Calculated properties

We ran r²SCAN on a neutral Y-on-Sn antisite in La3Y2Sn3 (P63/mcm) (32-atom cell, from the pure elements) and found that its formation energy is 3.0 eV. When a neutral iridium vacancy in calcium iridium copper nitride Ca2IrCuN (P4/mmm) (30-atom cell, from the pure elements) is calculated with GGA-PBEsol, the formation energy is 2.3 eV. We ran r²SCAN on a neutral germanium vacancy in Ge5Si11 (P1) (site 1a at 0.49 0.43 0.69, Ge-rich) and found that its formation energy is 3.5 eV. We ran r2SCAN+U on a neutral vanadium vacancy in barium vanadium oxide BaV4O9 (P2/c) (V-rich) and found that its formation energy is 4.6 eV. When a neutral cadmium vacancy in LiCdBO3 (P-6) (36-atom cell, from the pure elements) is calculated with PBEsol+D3 (remark: doubtful: it includes the strain energy of another functional's geometry), the formation energy is 5.2 eV. When a neutral cobalt vacancy (next to 6 Al, 6 Co and 2 Nb) in Nb-Co-Al compound NbCo6Al5 (Cmmm) (36-atom cell, from the pure elements) is calculated with MACE-MPA-0 (machine-learned potential), the formation energy is 1.0 eV. When the neutral sulfur self-interstitial in Pt5S4Se6 (P-3m1) (45-atom cell, from the pure elements) is calculated with r2SCAN+D3(BJ), the formation energy is 1.3 eV. We ran PET-OMat-S (machine-learned potential) on a neutral Cr-on-V antisite in VCrMnGe (F-43m) (32-atom cell, from the pure elements) and found that its formation energy is 0.8 eV. When a neutral copper vacancy (site 4 of 5) in Au-Cu-Sn compound AuCu7Sn8 (P2/m) (32-atom cell, from the pure elements) is calculated with rev-vdW-DF2 (remark: doubtful: it includes the strain energy of another functional's geometry), the formation energy is 0.1 eV. When the neutral germanium self-interstitial in Ge7S2Se2Te3 (Cm) (56-atom cell, from the pure elements) is calculated with HSE (remark: doubtful: it includes the strain energy of another functional's geometry), the formation energy is 2.5 eV. When a neutral calcium vacancy (13-fold site) in Ca-Pd-Sn compound Ca2Pd3Sn2 (R3m) (28-atom cell, from the pure elements) is calculated with vdW-DF-C09 (remark: doubtful: it includes the strain energy of another functional's geometry), the formation energy is 2.1 eV. When a neutral Ba interstitial in Ba5Sr4Ca4 (P-1) (26-atom cell, from the pure elements) is calculated with vdW-DF2 (remark: doubtful: it includes the strain energy of another functional's geometry), the formation energy is 0.6 eV.